Calculated properties

| Formula | Symmetry | Functional | Result |
|---|---|---|---|
| TeSe2 | #5 | r2SCAN and r2SCAN+rVV10 | electronic permittivity 15.9; ionic permittivity 3.97; refractive index 3.98; birefringence 0.990; reflectance below the gap 0.358; electronic polarisability 17.2 Å³ per formula unit |
| BaFe3(PO4)3 | #74 | HSE06 | electronic permittivity 3.20; refractive index 1.79; birefringence 0.058; reflectance below the gap 0.080; electronic polarisability 24.0 Å³ per formula unit |
| Fe5Si3O12 | #9 | HSE06 | electronic permittivity 3.88; refractive index 1.97; birefringence 0.005; reflectance below the gap 0.107; electronic polarisability 23.7 Å³ per formula unit |
| LuBiO4 | #15 | r2SCAN | electronic permittivity 5.92; ionic permittivity 16.0; refractive index 2.43; birefringence 0.184; reflectance below the gap 0.174; electronic polarisability 11.3 Å³ per formula unit |